Simulation summary

Within r2SCAN, ScPd8In2 in C2/m, monoclinic is found to have an interband ε_2 at 0.5 eV of 90, an interband ε_2 at 0.75 eV of 58, an interband ε_2 at 1 eV of 37, an interband ε_2 at 1.25 eV of 28, an interband ε_2 at 1.5 eV of 23 and an interband ε_2 at 2 eV of 19.

Within r2SCAN, TiVP in Pnma, orthorhombic is found to have an interband ε_2 at 0.5 eV of 74, an interband ε_2 at 0.75 eV of 51, an interband ε_2 at 1 eV of 37, an interband ε_2 at 1.25 eV of 32, an interband ε_2 at 1.5 eV of 29 and an interband ε_2 at 2 eV of 24.

Within r2SCAN, La3AgN3 in P4/mmm, tetragonal is found to have an interband ε_2 at 0.5 eV of 3.5, an interband ε_2 at 0.75 eV of 6.5, an interband ε_2 at 1 eV of 9.6, an interband ε_2 at 1.25 eV of 7.2, an interband ε_2 at 1.5 eV of 3.2 and an interband ε_2 at 2 eV of 4.0.

Pt3GaO8 in R-3m, rhombohedral was studied in r2SCAN+rVV10, where its interband ε_2 at 0.5 eV equals 8.1, its interband ε_2 at 0.75 eV equals 3.6, its interband ε_2 at 1 eV equals 2.3, its interband ε_2 at 1.25 eV equals 2.1, its interband ε_2 at 1.5 eV equals 1.8 and its interband ε_2 at 2 eV equals 0.74.